compound & symmetry & case & theory & remark & result \\
\hline
Al(111) coating on Ca-terminated CaZrO3(010) & - & - & r2SCAN+rVV10 & this method failed its lab check & separation work 1.13 J/m²; metal–substrate work of adhesion Wa (not exceeding 2σ_metal) 1.13 J/m²; wetting angle θ 84 ° \\
HfSe2 & R-3m & at 1 GPa & rev-vdW-DF2 & - & lowest zone-centre optic mode frequency (negative when imaginary) 92.34 cm-1 \\
Hf2WCo3AlGe2 & Pm, #6 & at the lattice parameters of Ti2WCo3AlGe2 & HSE03 & - & calculated bandgap energy 0.00 eV \\
WN(0001) [P-6m2]/HfO2(011) [Pbca] & - & - & r2SCAN+rVV10 & this method failed a lab check: work of separation & ideal work of separation (W_sep) 2.17 J/m² \\
CuAlTe2 & R3m, #160 & uniaxial strain ε = +3% along [1-100] & PBEsol & without LO-TO splitting & highest phonon wavenumber at q = 0 (without LO–TO splitting) 357 cm-1 \\
Ag2SnTe2S(100) slab & Cmc21, #36 & - & r2SCAN+rVV10 & - & valence band maximum below the vacuum level 5.12 eV \\
R-3m Ba3V2O8(0001) on P-3m1 SnSe2(0001) & - & - & r2SCAN+rVV10 with HSE06 band edges & - & Ev(Ba3V2O8) - Ev(SnSe2) 0.17 eV; Ec(Ba3V2O8) - Ec(SnSe2) 4.24 eV \\
MgTiTa2O8 & C2, #5 & neutral V_O defect (next to 2 Ta and 1 Ti), 48-atom supercell, referenced to the pure elements & PBEsol & doubtful: the cell isn't fully relaxed & formation energy E_f 5.38 eV \\
La10OSe14 & I41/acd, #142 & - & BEEF-vdW & - & formation energy -2.17 eV/atom \\
Li5AtCl4 & P3m1, #156 & - & r2SCAN shifted to the HSE06 gap with spin–orbit coupling & - & calculated E_onset − Eg 1.75 eV; energy at which direct absorption first reaches 10 per micrometre 5.21 eV; direct absorption coefficient at 589 nm 0.00 per μm; ideal PCE at 0.5 μm absorber thickness (direct transitions only) 3.3 % \\
Nb2WMo2 & Cmcm, #63 & - & r2SCAN & - & elastic shear modulus 95 GPa; elastic modulus 252 GPa \\
OsSi & Pm-3m, #221 & - & r2SCAN & - & electronic DOS at the Fermi energy 0.13 per eV per atom \\